First-principles data

DFT (r2SCAN) run on YCo3Ni2 [P6/mmm], ↑↑↓ spin order (remark: doubtful) finished: ΔE with respect to the parallel-spin start = 218.5 meV per Co atom